DFT results

r²SCAN+rVV10 predicts that In2GaAlSiTe4 (space group P1, #1) has a net moment of 0.00 μB per formula unit. r²SCAN+U gives AgV2O5 (space group Pnma, #62) (remark: the magnetic order is undecided) a net moment of 1.00 μB per formula unit. r²SCAN predicts that Sc3Hf5N8 (space group R-3m) has a net moment of 0.00 μB per formula unit. r²SCAN predicts that Gd2RhIr (space group Fm-3m) has a net moment of 13.86 μB per formula unit. r²SCAN+D4 gives cubic perovskite RbCoF3 (remark: in its own antiferromagnetic order) a net moment of 0.00 μB per formula unit. r²SCAN gives Ti2CdC MAX phase a net moment of 0.00 μB per formula unit. r²SCAN gives Ba2CuPaO6 (space group Fm-3m, #225) a net moment of 0.00 μB per formula unit. r²SCAN predicts that BaTiF6 (space group R-3m) has a net moment of 0.00 μB per formula unit.